First-principles data

- hexagonal Os3PuB2 in #191: DFT-r2SCAN permittivity at 633 nm (ε1) -2.4, permittivity at 633 nm (ε2) 17
- rhombohedral Zn3Pd4Zr in #166: DFT-r2SCAN permittivity at 633 nm (ε1) 2.0, permittivity at 633 nm (ε2) 15
- L12 Fe3Al in Pm-3m: DFT-r2SCAN permittivity at 633 nm (ε1) -15, permittivity at 633 nm (ε2) 27
- orthorhombic Pt2MoGeSi2 in #26: DFT-r2SCAN permittivity at 633 nm (ε1) 12, permittivity at 633 nm (ε2) 18
- orthorhombic ZnRuNiHf in #47: DFT-r2SCAN permittivity at 633 nm (ε1) 4.5, permittivity at 633 nm (ε2) 31
- NbRh2Pd2 in Cmcm: DFT-r2SCAN permittivity at 633 nm (ε1) 3.1, permittivity at 633 nm (ε2) 37
- orthorhombic Al5MgLa6 in #65: DFT-r2SCAN permittivity at 633 nm (ε1) -1.6, permittivity at 633 nm (ε2) 23
- trigonal Ti2S3 in #163: DFT-r2SCAN permittivity at 633 nm (ε1) 3.9, permittivity at 633 nm (ε2) 6.4
- NiSiSb in P21/c: DFT-r2SCAN permittivity at 633 nm (ε1) 13, permittivity at 633 nm (ε2) 39
- cubic InPtPdTi in #216: DFT-r2SCAN permittivity at 633 nm (ε1) 2.0, permittivity at 633 nm (ε2) 18
- tetragonal Cu2Pd5Ta in #139: DFT-r2SCAN permittivity at 633 nm (ε1) -0.40, permittivity at 633 nm (ε2) 33
- tetragonal SnRuMg in #107: DFT-r2SCAN permittivity at 633 nm (ε1) 31, permittivity at 633 nm (ε2) 25
- tetragonal ZnZr8C4 in #87: DFT-r2SCAN permittivity at 633 nm (ε1) 1.8, permittivity at 633 nm (ε2) 13
- monoclinic Y6Sb3As2Se in #12: r²SCAN+rVV10 permittivity at 633 nm (ε1) 9.2, permittivity at 633 nm (ε2) 10
- orthorhombic PdNiMo in #44: DFT-r2SCAN permittivity at 633 nm (ε1) 5.4, permittivity at 633 nm (ε2) 35
- hexagonal Al3AuZr3Si2 in #189: DFT-r2SCAN permittivity at 633 nm (ε1) 5.2, permittivity at 633 nm (ε2) 24
- tetragonal InRuCa2N in #123: DFT-r2SCAN permittivity at 633 nm (ε1) -11, permittivity at 633 nm (ε2) 17
- MgAu2Zn in P4/mmm: DFT-r2SCAN permittivity at 633 nm (ε1) -22, permittivity at 633 nm (ε2) 19
- tetragonal NiCo2Pa in #123: DFT-r2SCAN permittivity at 633 nm (ε1) 22, permittivity at 633 nm (ε2) 21
- tetragonal In3YCa2 in #123: DFT-r2SCAN permittivity at 633 nm (ε1) -2.8, permittivity at 633 nm (ε2) 23
- LaAuBi in C2/m: r²SCAN+rVV10 permittivity at 633 nm (ε1) 6.1, permittivity at 633 nm (ε2) 26
- hexagonal BeTi6Sb2 in #189: DFT-r2SCAN permittivity at 633 nm (ε1) 2.2, permittivity at 633 nm (ε2) 20
- cubic In2PtLi in #225: DFT-r2SCAN permittivity at 633 nm (ε1) 1.0, permittivity at 633 nm (ε2) 8.9
- tetragonal Zn4AgBa2Si3 in #115: DFT-r2SCAN permittivity at 633 nm (ε1) 6.6, permittivity at 633 nm (ε2) 23